Simulation summary

With r²SCAN+SOC, we obtain for Pb<sub>5</sub>I<sub>2</sub>F<sub>8</sub> [R3m, #160] a spin splitting of the valence band of 0.00 meV and a spin-splitting energy ΔE (CB) of 410 meV.

With r²SCAN+SOC, we obtain for C<sub>12</sub>H<sub>8</sub>Cl<sub>2</sub>N<sub>2</sub>O<sub>5</sub> [P-1, #2] a spin splitting of the valence band of 0.00 meV, a valence-band spin-splitting coefficient α of 0.00 eV Å, a spin-splitting energy ΔE (CB) of 0.00 meV and a conduction band spin splitting parameter α<sub>c</sub> of 0.00 eV Å.

Calculations on Ba4BiSbO [I4mm] with r²SCAN+SOC yield a spin splitting of the valence band of 0.00 meV and a spin-splitting energy ΔE (CB) of 0.00 meV.

Calculations on YBa<sub>2</sub>NaTe<sub>4</sub> [P2/m, #10] with r²SCAN+SOC yield a spin splitting of the valence band of 0.00 meV, a valence-band spin-splitting coefficient α of 0.00 eV Å, a spin-splitting energy ΔE (CB) of 0.00 meV and a conduction band spin splitting parameter α<sub>c</sub> of 0.00 eV Å.

Calculations on SnSr<sub>3</sub>Se<sub>4</sub> [P4/mmm, #123] with r²SCAN+SOC yield a spin splitting of the valence band of 0.00 meV, a valence-band spin-splitting coefficient α of 0.00 eV Å, a spin-splitting energy ΔE (CB) of 0.00 meV and a conduction band spin splitting parameter α<sub>c</sub> of 0.00 eV Å.